Computed values

Formula	Theory	Remark	Refractive index at 1550 nm
a-Se-Ge-Te (36 at.% Ge and 27 at.% Te, balance Se)	r2SCAN with HSE06's shift	a learned potential made the glass	3.193
a-Ge-As-Se-Te (28 at.% As, 16 at.% Se and 15 at.% Te, balance Ge)	r2SCAN with HSE06's shift	a learned potential made the glass	4.305
amorphous In18As6Te58Se18	r2SCAN with HSE06's shift	a learned potential made the glass	4.143
a-Se-As-Ag-Ge (23 at.% As, 21 at.% Ag and 9 at.% Ge, balance Se)	r2SCAN with HSE06's shift	a learned potential made the glass	3.579
a-As-Se-Ge (37 at.% Se and 24 at.% Ge, balance As)	r2SCAN with HSE06's shift	a learned potential made the glass	3.315
a-Ge-Te-Se-Sb (30 at.% Te, 21 at.% Se and 7 at.% Sb, balance Ge)	r2SCAN with HSE06's shift	a learned potential made the glass	4.385
a-Sb-S-Ge-Sn (30 at.% S, 20 at.% Ge and 15 at.% Sn, balance Sb)	r2SCAN with HSE06's shift	a learned potential made the glass	4.918
a-Se-Ge-As (35 at.% Ge and 20 at.% As, balance Se)	r2SCAN with HSE06's shift	a learned potential made the glass	3.275
a-Te-Sb-Ga-Ge (27 at.% Sb, 9 at.% Ga and 5 at.% Ge, balance Te)	r2SCAN with HSE06's shift	a learned potential made the glass	4.528
amorphous Ge29Sb27S28Se16	r2SCAN with HSE06's shift	a learned potential made the glass	3.870
a-Se-As (17 at.% As, balance Se)	r2SCAN with HSE06's shift	a learned potential made the glass	2.740